{"compound": "PRh4Sn3", "space_group": "No. 6", "method": "r2SCAN", "⟨V_Bader⟩(Rh) [Å^3]": 17.7, "⟨V_Bader⟩(Sn) [Å^3]": 17.8, "⟨V_Bader⟩(P) [Å^3]": 15.2}
{"compound": "B4CrGd", "space_group": "No. 55", "method": "r2SCAN", "g(EF) [per eV per atom]": 0.052}
{"compound": "AgCl6Cs2Ru", "space_group": "No. 164", "method": "r2SCAN+rVV10", "E above hull [meV per atom]": 12, "cohesive energy [eV per atom]": 3.39, "theoretical density [g/cm^3]": 4.17}
{"compound": "stillwellite-type BBaO5P", "system": "T/K = 300", "method": "r2SCAN", "κ_lat (a axis) [W/m·K]": 1.6, "phonon thermal conductivity along b [W/m·K]": 1.6, "κL along c [W/m·K]": 4.7}
{"compound": "ordered BeTe0.5Se0.5", "space_group": "No. 122", "method": "r2SCAN", "remark": "signs depend on the cell's orientation", "piezoelectric coefficient d14 [pC/N]": 4.4, "piezoelectric coefficient d36 [pC/N]": 4.3}
{"compound": "C12H7Cl3", "space_group": "No. 2", "method": "r2SCAN", "r2SCAN gap without SOC [eV]": 3.24}
{"compound": "InGaSb2", "space_group": "P4/mmm", "method": "SCAN", "N(E) within ~0.2 eV of EF [states/eV per atom]": 0.548, "average Fermi velocity [10⁵ m/s]": 9.317}
{"compound": "F6KRhTl", "space_group": "No. 149", "method": "r2SCAN", "absolute local spin moment on Rh including SOC [μ_B]": 0.31}
{"compound": "face-centered cubic Tl", "method": "r2SCAN", "abs. cross section per particle volume (small sphere in water, 400–700 nm) [μm²/μm³]": 12, "abs. cross section per particle volume (small sphere in water, 700–1350 nm) [μm²/μm³]": 2.0}
{"compound": "Bi2CuO12Se4", "space_group": "No. 14", "method": "r2SCAN", "minimum Se–O interatomic distance [angstrom]": 1.68, "minimum Cu–O interatomic distance [angstrom]": 1.93, "minimum Bi–O interatomic distance [angstrom]": 2.24}
{"compound": "La3Te6Y", "space_group": "No. 14", "method": "r2SCAN+rVV10", "density of states effective mass for electrons [m_e]": 1.8, "NC (300 K) [cm⁻³]": 5.8e+19, "CB1–CB2 separation [eV]": 0.00, "valence-band hole effective mass [m_e]": 0.50, "effective hole mass for density of states calculations [m_e]": 0.62, "effective density of states for holes at T = 300 K [cm⁻³]": 1.2e+19}
{"compound": "L21 GaMnNi2", "method": "r2SCAN", "magnetic moment [μ_B/atom]": 1.19, "expt.": "saturation moment per atom 1.05 μB"}
{"compound": "amorphous Ti0.76Zn0.17Ta0.07O1.87", "method": "r2SCAN+rVV10", "remark": "a learned potential made the glass", "harmonic vibrational heat capacity per unit mass at 100 K [kJ/(kg K)]": 0.221, "harmonic vibrational heat capacity per unit mass at 150 K [kJ/(kg K)]": 0.350, "harmonic vibrational heat capacity per unit mass at 200 K [kJ/(kg K)]": 0.453, "harmonic vibrational heat capacity per unit mass at 250 K [kJ/(kg K)]": 0.530, "harmonic vibrational heat capacity per unit mass at 300 K [kJ/(kg K)]": 0.587, "harmonic vibrational heat capacity per unit mass at 400 K [kJ/(kg K)]": 0.660}
{"compound": "As3Mg2Sr2", "space_group": "No. 12", "system": "hole transport", "method": "r2SCAN + spin-orbit coupling", "remark": "The undoped crystal's own electrons and holes change the coefficient by 10 μV/K or more up to 10¹⁸ per cm³ at 600 K and up to 10¹⁹ at 900 K, and the second set's often at heavier doping and lower temperature too. Those values hang on the gap, and on giving electrons and holes the same relaxation time. r2SCAN usually makes a gap too narrow. HSE06 gives these bands a gap of 1.00 eV", "Seebeck coefficient α for a doping density of 1e+18/cm³ at 300 K [uV/K]": 495, "Seebeck coefficient α for a doping density of 1e+19/cm³ at 300 K [uV/K]": 300, "Seebeck coefficient α for a doping density of 1e+20/cm³ at 300 K [uV/K]": 126, "Seebeck coefficient α for a doping density of 1e+21/cm³ at 300 K [uV/K]": 8}
{"compound": "GeInMg2Sr", "space_group": "No. 107", "method": "LDA (VWN)", "calculated E_gap [eV]": 0.00}
{"compound": "Au4IrZn5(100) surface", "space_group": "No. 123", "system": "Au (out of IrAu4) termination above 5 Zn", "method": "r2SCAN", "work function φ [eV]": 4.19}